DFT results

Li2TcCl6 [C2, monoclinic] was studied in r²SCAN, where its total magnetic moment per formula unit equals 0.00 μB.
Within r²SCAN, Ba3MnS5 [P6_3/m, hexagonal] is found to have a total magnetic moment per formula unit of 0.00 μB.
La2Cd17 [R-3m, rhombohedral] was studied in r²SCAN, where its total magnetic moment per formula unit equals 0.00 μB.
ullmannite-type IrSbSe [P213] was studied in r²SCAN, where its total magnetic moment per formula unit equals 0.00 μB.